| crystal | space group | system | theory | result |
|---|---|---|---|---|
| Hg9Al2Ge4F24 | P-3 | - | r2SCAN+rVV10 | mean atomic volume 14 Å³ per atom |
| intermetallic Sc2RuAl3 | P63/mmc | (10-10) surface plane, 4.6 Å film | HSE06 | computed VBM–CBM gap 0.0 eV |
| lithium lanthanum yttrium selenide Li2LaYSe4 | P2/m | - | r2SCAN0 | computed direct gap Eg,dir 3.389 eV |
| magnesium molybdenum oxide MgMo2O5 | Cmcm | at 600 K | r2SCAN+U | κph 3.4 W/m·K; isotopically pure lattice thermal conductivity 3.4 W/m·K; phonon thermal conductivity κph in grains of size 100 nm 2.8 W/m·K; phonon thermal diffusivity 1.1 mm²/s; CV per unit volume 3.04 MJ/(m³ K); heat-capacity-weighted anharmonic phonon linewidth as a percentage of frequency 7.0 |